First-principles data

With r2SCAN+U, we obtain for F6LiMoTl2 [Fm-3m] an unsigned on-site spin magnetic moment (Mo, w/ SOC) of 1.75 μB and a total spin moment (SOC included) of 3.00 μB per formula unit.
Calculations on BrMnTh [P-3m1] with r2SCAN+rVV10 yield an unsigned on-site spin magnetic moment (Mn, w/ SOC) of 3.04 μB.
Calculations on Ba2CoNpO6 [Fm-3m] with r2SCAN+U yield an unsigned on-site spin magnetic moment (Co, w/ SOC) of 2.56 μB, an unsigned on-site spin magnetic moment (Np, w/ SOC) of 1.12 μB and a total spin moment (SOC included) of 3.94 μB per formula unit.
With r2SCAN+U, we obtain for NaUVO5 [C2/c] an unsigned on-site spin magnetic moment (U, w/ SOC) of 0.93 μB, an unsigned on-site spin magnetic moment (V, w/ SOC) of 0.66 μB and a total spin moment (SOC included) of 1.93 μB per formula unit.
With r2SCAN+U, we obtain for Cs2CuHgF6 [I4/mmm] an unsigned on-site spin magnetic moment (Cu, w/ SOC) of 0.78 μB and a total spin moment (SOC included) of 1.00 μB per formula unit.
Calculations on MnRhRuTa [F-43m] with r²SCAN yield an unsigned on-site spin magnetic moment (Mn, w/ SOC) of 3.97 μB, an unsigned on-site spin magnetic moment (Ru, w/ SOC) of 0.47 μB, an unsigned on-site spin magnetic moment (Rh, w/ SOC) of 0.46 μB and a total spin moment (SOC included) of 4.90 μB per formula unit.
Calculations on ZrTaO4 [I41md] with r²SCAN yield an unsigned on-site spin magnetic moment (Ta, w/ SOC) of 0.22 μB.
With r²SCAN, we obtain for Ca8Sn2Ge [C2/m] an unsigned on-site spin magnetic moment (Ca, w/ SOC) of 0.14 μB and a total spin moment (SOC included) of 3.80 μB per formula unit.
Calculations on CoPt2 [P-3m1] with r²SCAN yield an unsigned on-site spin magnetic moment (Co, w/ SOC) of 2.16 μB and an unsigned on-site spin magnetic moment (Pt, w/ SOC) of 0.21 μB.